Calculated properties

triclinic K₂InBiIBr₅ (P1, #1) / PET-OMat-S (machine-learned potential) / transverse speed of sound in a polycrystal 1.047 km/s / elastic Debye temperature 101.0 K
monoclinic BaW₂S₆ (C2/m, #12) / HISS+SOC / transverse speed of sound in a polycrystal 1.937 km/s / elastic Debye temperature 221.5 K
NaYSSe (R3m) / DFT-PBEsol / transverse speed of sound in a polycrystal 2.715 km/s / elastic Debye temperature 312.9 K
orthorhombic ordered Cs₀.₂₅Rb₀.₂₅Li₀.₅Br (Imm2, #44) / DFT-r2SCAN / transverse speed of sound in a polycrystal 1.477 km/s / elastic Debye temperature 152.9 K